Computed values

| crystal | symmetry | system | method | surface semi-local DFT ionization potential (IP) [eV] | surface semi-local DFT electron affinity (EA) [eV] |
|---|---|---|---|---|---|
| ZnGa2GeN4 | Pmn21 | (110) surface | r2SCAN+rVV10 | 6.04 | 3.72 |
| ZrMo2O8 | C2 | (001) surface | r2SCAN+rVV10 | 8.74 | 6.94 |